{"compound": "LaSiO2N", "space_group": "P4/mmm", "method": "HSE", "calculated energy gap [eV]": 2.7}
{"compound": "La2FeS4", "space_group": "C2/m", "method": "r2SCAN+rVV10", "formation energy [eV atom⁻¹]": -1.9}
{"compound": "Hf2TaGe2", "space_group": "P4/mbm", "method": "r²SCAN", "magnetization M [μB/atom]": 0.0}
{"compound": "SrSnS3", "space_group": "Pnma", "system": "S vacancy (V_S), site 4c at 0.35 0.25 0.5, in the growth that favours it most", "method": "r2SCAN with HSE06 band edges", "E_f(q = +2, EF = E_VBM) [eV]": -0.96, "E_f(q = 0, EF = E_VBM) [eV]": 1.47}
{"compound": "chalcopyrite cadmium tin arsenide", "system": "+1.6% biaxial strain in the (110) plane, other dimensions held", "method": "r²SCAN", "strain energy Es [meV/atom]": 5.674, "mean biaxial stress (tension positive) [GPa]": 1.933}
{"compound": "beta-gallium(III) oxide", "system": "Al–N defect pair (Al_Ga–N_O)", "method": "r²SCAN", "remark": "Al_Ga–N_O(+3) has rearranged away from the named sites", "binding energy Eb (Al_Ga (q = 0) + N_O (q = +3) -> (Al_Ga–N_O) (q = +3), energy released on pairing) [eV]": -0.15}
{"compound": "Tb2SnS5", "space_group": "Pbam", "method": "r²SCAN", "hole Fröhlich polaron binding energy [meV]": 41, "electron polaron binding energy (Fröhlich model) [meV]": 21}
{"compound": "ordered ZrS0.2Se1.8", "space_group": "P3m1", "system": "-3% biaxial strain in the (0001) plane, other dimensions held", "method": "HSE06+D3", "calculated energy gap [eV]": 0.5}
{"compound": "AgCuF6", "space_group": "P312", "method": "r²SCAN", "effective hole mass parallel to the ab plane [m_0]": 1.9, "hole effective mass along the c axis [m_0]": 1.7}
{"compound": "amorphous O-La-Si (18.2 at.% La and 18.2 at.% Si, balance O)", "system": "Ni atom occupying a Si site (Ni_Si), mean over sites", "method": "HSE", "remark": "this method missed its lab check; a learned potential made the glass; often inside a band", "unrelaxed charge transition level from E_VBM, -2 → -3 in the -2 geometry [eV]": 6.11, "-2 → -3 charge transition level below the conduction band bottom, atoms fixed in the relaxed structure of charge state -2 [eV]": -0.29}
{"compound": "Mg2P2Se6", "space_group": "R-3", "system": "P vacancy (V_P)", "method": "r2SCAN+rVV10 with HSE06 band edges", "E_ZPL (hole capture, initial charge 0) [eV]": 1.69, "structural relaxation energy after a defect of charge 0 captures a hole [eV]": 0.51, "⟨ħω⟩ (h⁺ capture, initial q = 0) [meV]": 23, "lower limit on the Huang–Rhys factor for hole capture by a center of charge 0": 22.4, "classical nonradiative hole-trapping barrier (defect charge 0 before capture) [eV]": 0.68, "photoluminescence peak energy for radiative recombination of a valence-band hole with the defect in charge state 0 [eV]": 1.18}
{"compound": "Na2AgPuBr6", "space_group": "P21/c", "method": "r2SCAN+U", "convex hull distance ΔE_hull [meV/atom]": 21, "theoretical density [g/cm3]": 4.88}